Cd₆ZnS₇ [R3m] | PET-MAD-S 1.6 (machine-learned potential) | unit cell volume (hexagonal axes, 42 atoms): 1030 Å³ | volume per atom: 24.52 Å³
YIn5AlN7 [R3m] | PBEsol | unit cell volume (hexagonal axes, Z = 3): 513.2 Å³